Computed values

Calculations on orthorhombic Er5Sb3 (space group Pnma, #62) with r²SCAN+rVV10 yield a number of electrons per f.u. not assigned to any atom of 0.13.

Calculations on face-centered cubic Tm with DFT (r2SCAN) yield a number of electrons per f.u. not assigned to any atom of 0.05.

Calculations on monoclinic Sc20Si12C (space group P2/m, #10) with DFT (r2SCAN) yield a number of electrons per f.u. not assigned to any atom of 0.47.

With DFT (r2SCAN), we obtain for monoclinic Sc8Zr4In (space group C2/m, #12) a number of electrons per f.u. not assigned to any atom of 0.08.

With r²SCAN+rVV10, we obtain for monoclinic Sc2OBr3 (space group C2/m, #12) a number of electrons per f.u. not assigned to any atom of 0.05.

Calculations on monoclinic Y2Mg3Au2 (space group C2/m, #12) with DFT (r2SCAN) yield a number of electrons per f.u. not assigned to any atom of 0.20.

Calculations on monoclinic Cs8Au3I4 (space group C2/m, #12) with r²SCAN+rVV10 yield a number of electrons per f.u. not assigned to any atom of 0.35.